DFT results

Within PET-OMAD-S (machine-learned potential), tungsten digermanide (space group #180) is found to have a volume of the unit cell (Z = 3) of 134.0 Å³.
Within HSE06, MoNi3 (space group #223) is found to have a volume of the unit cell of 92.91 Å³ and a number of atoms in the cell of 8.
Mn5Ni5H (space group #12) was studied in r²SCAN, where its volume of the unit cell (22 atoms) equals 253.9 Å³.
Within r²SCAN+rVV10, ScPdAs (space group #62) is found to have a volume of the unit cell of 202.7 Å³ and a number of atoms in the cell of 12.
KInI3 (space group R3) was studied in HISS+SOC, where its volume of the unit cell (hexagonal axes, 30 atoms) equals 1355 Å³.
ReFe3Si4 (space group #229) was studied in r²SCAN, where its volume of the unit cell (16 atoms) equals 176.8 Å³.
Within PBEsol, θ-tantalum nitride (space group #187) is found to have a volume of the unit cell of 21.30 Å³ and a number of formula units Z of 1.
RbFeCl3 (space group Pm-3m) was studied in MS1, where its volume of the unit cell (5 atoms) equals 123.7 Å³.